Computed values

Ta4W5 (P-3m1, #164)
functional: r2SCAN
bulk modulus B: 264 GPa

CoCsF4 (P-1, #2)
functional: r2SCAN+U
formation energy relative to the convex hull: 31 meV atom⁻¹
crystallographic density Dx: 4.16 g/cm³

Hg2InLiS2Se2 (P-4, #81), biaxial ε∥ = +1%, (001) plane
functional: PBEsol
volume: 26 A^3/atom

N2ThZn (R-3m, #166)
functional: r2SCAN
minimum Zn–N interatomic distance: 1.81 Å
minimum Th–N interatomic distance: 2.46 Å

amorphous Al59Sc41 oxynitride with 8% N
functional: r2SCAN with HSE06's shift
remark: a learned potential made the glass
calculated Tauc gap energy ET: 5.101 eV
n at 633 nm: 1.913

RhRu2V (P4/mmm, #123)
functional: r2SCAN
N_3d(EF) of V in states/(eV·V atom): 0.76
N_4d(EF) of Ru in states/(eV·Ru atom): 1.00
N_4d(EF) of Rh in states/(eV·Rh atom): 0.54

Ga3In2P3Te3 (Cm, #8)
functional: the study of doping limits (r2SCAN, against HSE06's band edges)
p-type doping limit above the VBM: 0.69 eV

BaSnO2 (P21/c), (100) surface, ending in Sn over O
functional: r2SCAN
surface energy σ: 1.0 J/m²

Cl2Cs (C2/m, #12)
functional: r2SCAN
lowest zone-centre optic mode frequency (negative when imaginary): 21.39 cm⁻¹

AgGaSr3 (Cmcm, #63)
functional: r2SCAN+rVV10
shear elastic modulus: 14.3 GPa
Young's modulus of elasticity: 36.0 GPa
Poisson's ratio ν: 0.26
crystallographic density Dx: 4.35 g/cm³
incompressibility K: 24.7 GPa
universal anisotropy index A^U: 0.18

monoclinic O2Zr, F_{O}–La_{Zr} pair
functional: HSE06
remark: shallow levels aren't counted
lowest stable q: 0 e

MgO6PtTe (P-31c, #163)
functional: r2SCAN
conduction-band effective mass: 1.40 m_0

C5H6N2O2S (P-1)
functional: r2SCAN+rVV10
minimum H–N interatomic distance: 1.03 Å
minimum C–H interatomic distance: 1.09 Å
minimum C–O interatomic distance: 1.21 Å
minimum C–N interatomic distance: 1.37 Å
minimum C–S interatomic distance: 1.65 Å

GaMgO4Rh (P4122, #91), temp. 300 K
functional: r2SCAN
frequency below which phonons contribute 50% of κL in 100 nm grains: 95 cm⁻¹
frequency below which phonons contribute 90% of κL in 100 nm grains: 182 cm⁻¹

CaIn2PdPt (P4/nmm, #129)
functional: r2SCAN
L* value: 84
CIELAB red-green coordinate a*: -2
CIE b*: 12
colour coordinate C* (CIELAB): 12

alpha-AlHO2
functional: r2SCAN
ΔHf: -2.5 eV per atom
experiment: formation enthalpy -1000.6 kJ/mol (diaspore, 298 K, calorimetry)